First-principles data

## ZnV₂O₄ (space group I4₁/a, no. 88)
r2SCAN+U results
ρ: 5.16 g/cm^3
decomposition energy ΔEd (compound minus competing phases): -60 meV atom⁻¹
measured: ZnV2O4 (spinel, Fd-3m): density = 5.17 g/cm³ (X-ray density)

## Ag2BiSbSe4 (space group R-3m)
r2SCAN+rVV10 results
ρ: 7.49 g/cm^3
crystal binding energy relative to isolated atoms: 3.09 eV/atom

## KBr₂Cl (space group P2₁/m, no. 11)
r2SCAN+rVV10 results
ρ: 2.83 g/cm^3
crystal binding energy relative to isolated atoms: 2.43 eV/atom

## ordered AuI₀.₅Cl₁.₅ (space group Cc, no. 9)
r2SCAN meta-GGA results
ρ: 5.29 g/cm^3
crystal binding energy relative to isolated atoms: 2.32 eV/atom

## Hg₄MnS₅ (space group R3m, no. 160)
r2SCAN+rVV10 results
ρ: 6.85 g/cm^3
decomposition energy ΔEd (compound minus competing phases): 46 meV atom⁻¹
crystal binding energy relative to isolated atoms: 2.55 eV/atom

## CsLiHfSe2S (space group Cmcm)
r2SCAN meta-GGA results
ρ: 5.37 g/cm^3
crystal binding energy relative to isolated atoms: 4.40 eV/atom

## Ga5Te6Cl3 (space group Pm)
r2SCAN+rVV10 results
ρ: 4.11 g/cm^3
crystal binding energy relative to isolated atoms: 3.09 eV/atom

## TmMg5Ir4 (space group P4/m)
r2SCAN meta-GGA results
ρ: 10.69 g/cm^3
total DOS at the Fermi energy: 0.309 per eV per atom

## RaMn₂ThO₆ (space group P4/mmm, no. 123)
r2SCAN meta-GGA results
ρ: 8.86 g/cm^3
decomposition energy ΔEd (compound minus competing phases): 73 meV atom⁻¹
crystal binding energy relative to isolated atoms: 5.94 eV/atom
total DOS at the Fermi energy: 0.12 per eV per atom

## V₄CoOsBe₂ (space group Pm, no. 6)
r2SCAN meta-GGA results
ρ: 8.42 g/cm^3
crystal binding energy relative to isolated atoms: 5.10 eV/atom
total DOS at the Fermi energy: 0.59 per eV per atom

## Cs4TlBr5 (space group C2/m)
r2SCAN+rVV10 results
ρ: 5.09 g/cm^3
decomposition energy ΔEd (compound minus competing phases): 13 meV atom⁻¹
crystal binding energy relative to isolated atoms: 3.11 eV/atom

## mercury(II) metavanadate (space group I4/mmm, no. 139)
r2SCAN+U results
ρ: 2.33 g/cm^3
decomposition energy ΔEd (compound minus competing phases): 92 meV atom⁻¹

## Ag2BaSiSe4 (space group I-42m)
r2SCAN+rVV10 results
ρ: 5.63 g/cm^3
decomposition energy ΔEd (compound minus competing phases): -10 meV atom⁻¹
crystal binding energy relative to isolated atoms: 3.94 eV/atom
measured: density = 5.631 g/cm³ (tetragonal, calculated from X-ray cell)

## B₄CN₄ (space group Cm, no. 8)
DFT (PBE) results
ρ: 1.74 g/cm^3
decomposition energy ΔEd (compound minus competing phases): 109 meV atom⁻¹
crystal binding energy relative to isolated atoms: 7.00 eV/atom

## MnV₂O₅ (space group P1̄, no. 2)
PBE+U results
ρ: 3.87 g/cm^3

## CdZn(CO3)2 (space group P-1)
r2SCAN meta-GGA results
ρ: 4.77 g/cm^3
decomposition energy ΔEd (compound minus competing phases): 9 meV atom⁻¹